DFT results

Within DFT-r2SCAN, orthorhombic TiNiRuZn (Pmmm) is found to have a minimum Ni–Zn interatomic distance of 2.53 angstrom and a minimum Ti–Ru interatomic distance of 2.53 angstrom.

Within DFT-PBEsol, a neutral Vac_Ag center in rhombohedral Pt4Ag (R-3m) (periodic cell with 35 atoms) is found to have a density of states N(E) averaged over approximately EF ± 0.4 eV of 1.260 states/eV per atom.

Within DFT-r2SCAN, orthorhombic La3Rh4Ge4 (Immm) is found to have a calculated VBM–CBM gap of 0.00 eV.

Cu3NbSeTe3 (R3m) was studied in PET-OMAD-S (machine-learned potential), where its lowest zone-center optical phonon frequency (negative if imaginary) equals 56.93 cm^-1.

Within r2SCAN+rVV10, antifluorite potassium hexabromoiridate is found to have a reflectance at 450 nm of 17 %, a reflectance at 550 nm of 14 %, a reflectance at 633 nm of 12 % and a reflectance at 650 nm of 12 %.

Within r2SCAN+rVV10 with HSE06 band edges, Sm on Pb's site in Pb2Ti3O8 (C2/m) (in the growth that favours it most) (remark: further charges may be stable) is found to have a charge-state +1 formation energy (EF at the VB maximum) of -1.53 eV.

tetragonal Ti2RhPd (P4/mmm) was studied in DFT-r2SCAN, where its fractional change in magnetic moment per fractional change in volume equals 1.60 and its bulk modulus equals 183 GPa.

a Fm-3m NiSi2(110)/C2/c Cu6Sn5(001) stack was studied in r2SCAN+rVV10, where its work of separation (WoS) equals 1.85 J m⁻², its shortest film–substrate distance equals 2.33 angstrom and its CPD equals 0.16 eV.

Al4SnAs2Se (I-42m) was studied in DFT-r2SCAN, where its hole effective mass mh* harmonically averaged over directions equals 0.385 m0 and its ω_max(Γ) of the simulation cell equals 369.3 cm^-1.

Within DFT-r2SCAN, F on O's site next to W on Hf's site in HfZrO4 (Pc) (an ordered alloy) is found to have a binding energy of the complex (F_O• + W_Hf•• -> (F_O–W_Hf)•••, energy released on pairing) of -0.43 eV, a binding energy of the complex (F_O• + W_Hf• -> (F_O–W_Hf)••, energy released on pairing) of -0.24 eV, a binding energy of the complex (F_O• + W_Hf× -> (F_O–W_Hf)•, energy released on pairing) of -0.01 eV, a binding energy of the complex (F_O• + W_Hf′ -> (F_O–W_Hf)×, energy released on pairing) of 0.29 eV and a binding energy of the complex (F_O• + W_Hf′′ -> (F_O–W_Hf)′, energy released on pairing) of 0.57 eV.

Within DFT-r2SCAN, rhombohedral Zr2GeTe (R3m) is found to have a reflectance at 450 nm of 44 %, a reflectance at 550 nm of 47 %, a reflectance at 633 nm of 46 % and a reflectance at 650 nm of 47 %.

monoclinic Li2MnBr5 (Cm) was studied in DFT-HSE06, where its maximum local spin moment equals 3.965 μB.

The 193Ir Mössbauer spectrum of Ba2Ir2In (Immm) was studied in DFT-r2SCAN, where its Ir Mössbauer isomer shift with respect to iridium metal equals 1.40 mm/s.

Within DFT-PBEsol, rhombohedral Cs8NaAu6 (R-3) is found to have a volume of 41.2 Å3/atom.

BaCuCrSe3 (P21/m) was studied in DFT-r2SCAN, where its shear modulus equals 29.0 GPa, its Young's modulus E equals 73.4 GPa, its ν equals 0.27, its crystallographic density Dx equals 5.80 g/cc, its bulk modulus equals 50.2 GPa and its A^U equals 1.4.

Within DFT-r2SCAN, Nd6TbTe8 (Fm-3m) is found to have a volume of 33.9 Å3/atom.

RbSbSe2 (P-1) was studied in r2SCAN+rVV10, where its crystallographic density Dx equals 4.65 g/cc, its E_compound − E_competing phases equals -22 meV atom⁻¹ and its atomisation energy per atom equals 3.06 eV/atom.

Within DFT (LDA), CuGeBi (F-43m) is found to have a calculated VBM–CBM gap of 0.00 eV.

orthorhombic Au7Cu (Fmmm) was studied in DFT-r2SCAN, where its calculated VBM–CBM gap equals 0.00 eV.

monoclinic RuCuAl2 (Cm) (at the lattice parameters of NiCuAl2) was studied in DFT-PBEsol, where its density of states N(E) averaged over approximately EF ± 0.2 eV equals 0.383 states/eV per atom, its ⟨vF⟩ equals 4.299 10⁵ m/s, its direction-averaged ωp equals 4.358 eV and its direction-averaged resistivity scaling figure of merit (ρ0λ) equals 14.77 10⁻¹⁶ Ω m².

beta-BaHfP2O8 (ε_biax = -1.5% in the (0001) plane) was studied in DFT-PBEsol, where its calculated Eg (direct) equals 4.571 eV.

tetragonal HfAg2 (P4/nmm) (2.5 GPa) was studied in r2SCAN+SOC, where its volume equals 18.5 Å3/atom.

Within DFT-r2SCAN, orthorhombic Sr2PN3 (Cmce) is found to have a strontium phonon band centre of 145 cm^-1, a phosphorus phonon band centre of 529 cm^-1 and a nitrogen phonon band centre of 523 cm^-1.

hexagonal diindium trisulfide (P61) was studied in r2SCAN+rVV10, where its 5s-projected electron count per In site in the occupied bands equals 0.9, its occupied In 5s band center relative to the valence band maximum equals -5.73 eV, its 5p-projected electron count per In site in the occupied bands equals 1.5, its 3p-projected electron count per S site in the occupied bands equals 4.6 and its occupied S 3p band center relative to the valence band maximum equals -1.91 eV.

Within DFT-HSE06, Na2UF8 (I4/mmm) is found to have an ion-clamped dielectric constant of 2.20, a refractive index (RI) of 1.48, a n_max − n_min of 0.023, an optical reflectivity at photon energies below Eg of 0.038 and an electronic dipole polarizability of 10.8 Å³ per formula unit.

MgZr3 (I4/mmm) (+1.5% biaxial strain in the (001) plane) was studied in DFT-PBEsol, where its lowest zone-center optical phonon frequency (negative if imaginary) equals 113.1 cm^-1.

monoclinic Ca2Os2Ge2C (C2/m) was studied in DFT-r2SCAN, where its lowest zone-center optical phonon frequency (negative if imaginary) equals 104.8 cm^-1.

orthorhombic BaSrMgSbAs (Cmc21) was studied in r2SCAN and r2SCAN+rVV10 (remark: signs depend on the cell's orientation), where its electronic term of the EO tensor element r33 equals 0.09 pm/V, its electronic term of the EO tensor element r23 equals 0.58 pm/V, its electronic term of the EO tensor element r42 equals 0.55 pm/V, its electronic term of the EO tensor element r13 equals 0.51 pm/V and its electronic term of the EO tensor element r51 equals 0.51 pm/V.

A (100) slab of Mn2AlSi (approximately 8 Å thick, indexed in the ordered unit cell, with Zn on the outermost Al sites) was studied in DFT-HSE06, where its density of states N(E) averaged over approximately EF ± 0.2 eV equals 0.294 states/eV per atom, its spin polarization ratio near the Fermi energy equals -41.41 % and its maximum local spin moment equals 3.722 μB.

Within DFT-r2SCAN, triclinic VCrIr3 (P-1) is found to have a Cr spin moment magnitude (with SOC) of 2.35 μB.

triclinic SrFe(CO3)2 (P-1) was studied in DFT-HSE06, where its largest absolute integrated magnetization in any Fe atomic sphere equals 3.48 μB.

Within DFT-HSE06, tetragonal Ag2HgO2 (P43212) is found to have a magnetization M of 0.00 μ_B/atom.